Calculations on substitutional Cu on the Li site in antifluorite Li2O (in the growth limit that most favours this defect) with r2SCAN with HSE06 band edges yield a formation energy (charge +2, Fermi level at VBM) of -0.87 eV, a formation energy (charge +1, Fermi level at VBM) of -0.63 eV, a formation energy (charge 0, Fermi level at VBM) of 1.23 eV, a formation energy (charge -1, Fermi level at VBM) of 7.87 eV and a formation energy (charge -2, Fermi level at VBM) of 15.11 eV.
Calculations on antifluorite Rb2O (Fm-3m) with HISS yield a calculated Eg (direct) of 3.957 eV.
With r2SCAN with HSE06 band edges, we obtain for Ti2AlN/CdSe (0001) (remark: this method failed a lab check: a barrier's change between two contacts on one III–V crystal; this method failed a lab check: a barrier's change between two nitrides or other such compounds on Si or Ge) a ΦBn of -0.720 eV and a ΦBp of 2.13 eV.
With r²SCAN, we obtain for trigonal Sn2In2Sr (P-3m1) an Im ε_inter at ħω = 0.5 eV of 16, an Im ε_inter at ħω = 0.75 eV of 8.0, an Im ε_inter at ħω = 1 eV of 7.3, an Im ε_inter at ħω = 1.25 eV of 11, an Im ε_inter at ħω = 1.5 eV of 19 and an Im ε_inter at ħω = 2 eV of 24.
With r2SCAN+U+rVV10, we obtain for Rb3Cu2HgCl9 (P-3m1) a minimum copper–chlorine bond distance d_min of 2.42 Å, a minimum mercury–chlorine bond distance d_min of 2.61 Å and a minimum rubidium–chlorine bond distance d_min of 3.48 Å.
With r²SCAN, we obtain for tetragonal GaNiIr2 (P4/mmm) an electric field gradient Vzz at Ni of 1.61 ×10²¹ V/m², a (Vxx − Vyy)/Vzz at the Ni site of 0.00, a Ni NQCC (absolute value) of 6.30 MHz, a highest ν_NQR(Ni) of 3.15 MHz, an electric field gradient Vzz at Ga of 1.77 ×10²¹ V/m² and a (Vxx − Vyy)/Vzz at the Ga site of 0.00.
With r²SCAN, we obtain for tetragonal PdCuK2F6 (I4/mmm) an E_above_hull of 7 meV/atom, a cohesion energy of 3.74 eV/atom and a mass density of 4.21 g/cm³.
With r²SCAN, we obtain for monoclinic GaAuY2 (P21/m) a ρλ figure of merit along the worst transport axis of 85.4 ×10⁻¹⁶ Ω m².
Calculations on triclinic C9H9N3O2 (P-1) with r2SCAN+rVV10 yield a stiffness matrix element C45 of -0.5 GPa, a stiffness matrix element C46 of 0.2 GPa and a stiffness matrix element C56 of 1.1 GPa.
Calculations on monoclinic Ga2Ag4Y3 (C2/m) with r²SCAN yield a g(EF) of 0.58 per eV per atom.
With HSE06 + spin-orbit coupling, we obtain for rhombohedral Cd2TeS (R3m) a σ/τ at zero doping and T = 300 K of 1e-05 ×10¹⁸ per Ω m s, a σ/τ at zero doping and T = 600 K of 0.0090 ×10¹⁸ per Ω m s and a σ/τ at zero doping and T = 900 K of 0.11 ×10¹⁸ per Ω m s.
Calculations on trigonal SmLi3Sb2 (P-3m1) with r²SCAN yield a g(EF) of 0.016 per eV per atom.